DFT results

- InCrTe2 (R-3m): r²SCAN+rVV10 calculated bandgap energy 0.00 eV
- Pb<sub>3</sub>Se<sub>4</sub>Sr (Cmmm): RS-DDH calculated bandgap energy 1.10 eV
- K3Cu2F7 (I4/mmm): HSE06 calculated bandgap energy 2.64 eV
- HgSn(BO3)2 (R-3): r²SCANh calculated bandgap energy 3.30 eV
- CoF<sub>4</sub>Sr (I4/mcm): HSE06 calculated bandgap energy 4.98 eV
- MgAgAs-type LuNiSb: LDA calculated bandgap energy 0.21 eV
- Mn<sub>2</sub>P<sub>2</sub>Ra (I4/mmm): HSE06 calculated bandgap energy 1.13 eV
- H<sub>6</sub>IrNaTl<sub>2</sub> (P-3m1): r2SCAN calculated bandgap energy 2.41 eV
- BiCuS<sub>2</sub> (P3m1): HSE06 calculated bandgap energy 1.04 eV; vs observed: BiCuS2 (Pnma): band gap 1.65 eV
- LiGa2SnSb (R3m): HSE06 (remark: without spin-orbit coupling) calculated bandgap energy 0.13 eV
- Au<sub>4</sub>Ba<sub>3</sub>Ga<sub>2</sub>Mg<sub>2</sub> (P-3m1): r2SCAN calculated bandgap energy 0.00 eV
- CuAu3Ge (P21/m): HSE06 calculated bandgap energy 0.00 eV